Formula	Symmetry	Functional	Result
palladium ditelluride (PdTe2)	P-3m1	revTPSS	unit-cell volume 72.97 Å³; number of formula units Z 1
NiAs-type vanadium monosulfide	P6_3/mmc	PBEsol	unit cell volume 51.12 Å³; number of atoms in the cell 4
Ta6FeP2	P-62m	MACE-MPA-0 (machine-learned potential)	unit cell volume 139.2 Å³; number of atoms in the cell 9
Cs2LiInI6	P4/mmm	PBE	cell volume V (10 atoms) 447.4 Å³; volume per atom 44.74 Å³
La2Ni16Zn	R3m	r2SCAN	volume of the unit cell (hexagonal axes, Z = 3) 733.0 Å³
Hf9TiSnO21	P-1	r2SCAN	unit cell volume 752.6 Å³; number of atoms in the cell 64
Y6TaNbO14	C2/m	PBE	unit cell volume (44 atoms) 587.5 Å³
Ba2AgCd4Al3	P-4m2	optPBE-vdW	unit-cell volume 269.0 Å³; number of atoms in the cell 10